First-principles data

rock-salt CdS was studied in RPBE, where its cell volume V equals 173.0 Å³ and its number of atoms in the cell equals 8.
tetragonal Al15Ta2V3 (I4/mmm) was studied in PBE, where its cell volume V (Z = 2) equals 610.0 Å³ and its volume per atom equals 15.25 Å³.
Within r2SCAN, rhombohedral ordered LiMg0.5Hg0.5F3 (R3) is found to have a cell volume V (hexagonal axes) of 332.2 Å³, a number of atoms in the cell of 30 and a volume per atom of 11.07 Å³.
Within MS-B86bl, rhombohedral Se2SnSr (R-3m) is found to have a cell volume V (hexagonal axes, Z = 3) of 361.9 Å³.
L12 AgPt3 was studied in rev-vdW-DF2, where its cell volume V (Z = 1) equals 63.23 Å³.
Within LDA, tetragonal CaCo2Zr (P4/mmm) is found to have a cell volume V (Z = 1) of 64.80 Å³ and a volume per atom of 16.20 Å³.
orthorhombic CsTaTe3 (Pna21) was studied in PBE, where its cell volume V equals 762.4 Å³, its number of atoms in the cell equals 20 and its volume per atom equals 38.12 Å³.
triclinic AgSiTe2 (P-1) was studied in r2SCAN+rVV10, where its cell volume V (Z = 4) equals 491.5 Å³.
Within MS0, hexagonal HgS (P63/mmc) (remark: doubtful: it relaxed to a cell whose proportions differ from the given one's by over 8%) is found to have a cell volume V of 108.2 Å³, a number of formula units Z of 2 and a volume per atom of 27.06 Å³.
Within PBE, monoclinic O3Sn2 (P21/c) is found to have a cell volume V of 289.0 Å³ and a number of formula units Z of 4.
Within SevenNet-0 (machine-learned potential), orthorhombic CuV3 (Cmmm) (remark: doubtful: it relaxed to a cell whose proportions differ from the given one's by over 8%) is found to have a cell volume V of 106.2 Å³ and a number of formula units Z of 2.
tetragonal As4Ni4Ti3 (I-42m) was studied in r2SCAN, where its cell volume V equals 343.2 Å³, its number of formula units Z equals 2 and its volume per atom equals 15.60 Å³.